DFT results

- monoclinic Sc3Ag2Ga4 (space group #12): DFT (r2SCAN) interband ε2 (3 eV) 14, interband ε2 (5 eV) 11